Simulation summary

Li₂CoGeS₄(010) surface (Pc, no. 7), LiCoS₂-terminated, with S beneath, from the bulk band edges / DFT-HSE06 / CBM depth below vacuum: 3.6 eV
Ti₃NbN₅ (Cmcm, no. 63) / a learned potential, on slabs that it relaxed and DFT didn't / area-weighted surface energy of the Wulff shape (MLIP-relaxed slabs, no DFT relaxation): 1.42 J m-2 / fractional contribution of the dominant facet family to the Wulff surface area, using MLFF-relaxed rather than DFT-relaxed slabs: 39 % / equilibrium crystal shape (ECS) flatness (slabs relaxed by ML potential, not DFT): 1.23 / equilibrium crystal shape (ECS) elongation from MLFF-relaxed slabs without DFT relaxation: 1.16 / sphericity of the equilibrium crystal shape from slabs relaxed with a machine-learning potential rather than DFT: 0.80
Li₃LaP₂ (P-3m1, no. 164) / DFT-r2SCAN / energy separation between the two highest valence bands: 0.00 eV
YBi₂O₄Cl (P4/mmm, no. 123), holes / HSE06+SOC / thermoelectric power (TEP) at 900 K with doping of 1e+18 per cubic centimetre: 723 uV/K / thermoelectric power (TEP) at 900 K with doping of 1e+19 per cubic centimetre: 525 uV/K / thermoelectric power (TEP) at 900 K with doping of 1e+20 per cubic centimetre: 330 uV/K / thermoelectric power (TEP) at 900 K with doping of 1e+21 per cubic centimetre: 156 uV/K